Simulation summary

SrHgTl2 [P4/mmm]
functional: DFT-r2SCAN
volume of the conventional unit cell: 117.6 Å³
number of atoms in the cell: 4
volume per atom: 29.39 Å³

NaSiC2 [P-3m1]
functional: DFT-r2SCAN
unit cell volume (8 atoms): 142.1 Å³
volume per atom: 17.76 Å³

intermetallic IrCu₄Ag [P3m1, No. 156]
functional: SevenNet-l3i5 (machine-learned potential)
cell volume: 80.98 Å³
number of formula units Z: 1

MgCN2 [R-3m]
functional: DFT-r2SCAN
cell volume (hexagonal axes, 12 atoms): 129.7 Å³

HgPb3Se3Te [R3m]
functional: GFN1-xTB (tight binding)
unit cell volume (hexagonal axes, Z = 3): 704.2 Å³

rubidium barium hafnium oxide Rb₂BaHfO₄ [P2/c, No. 13]
functional: DFT-r2SCAN
unit-cell volume: 292.6 Å³
number of formula units Z: 2

ordered SnSe₁.₅Te₀.₅ [P3m1, No. 156]
functional: PBE+D3(BJ)
cell volume: 159.0 Å³
number of atoms in the cell: 6
volume per atom: 26.50 Å³

Ru₆Ge₂Si [P-6, No. 174]
functional: SOGGA
unit cell volume: 123.3 Å³
number of formula units Z: 1
volume per atom: 13.71 Å³

silver tantalum niobium oxide Ag₂TaNbO₆ [C2, No. 5]
functional: DFT-r2SCAN
volume of the conventional unit cell (20 atoms): 318.1 Å³
volume per atom: 15.91 Å³

Hg₃Zn₂S₃Se₂ [Cm, No. 8]
functional: DFT-PBE
conventional cell volume: 511.0 Å³
number of atoms in the cell: 20

hexagonal ZnTe [P6₃mc, No. 186]
functional: DFT-r2SCAN
cell volume V (4 atoms): 114.5 Å³
volume per atom: 28.62 Å³

YGaSiGe [P4/mmm, No. 123]
functional: SevenNet-l3i5 (machine-learned potential)
unit-cell volume: 153.1 Å³
number of formula units Z: 2